Simulation summary

Task: estimate the r2SCAN+rVV10 result for C7H5N3S2 (P2_1/c).
Answer: calculated E_gap 2.13 eV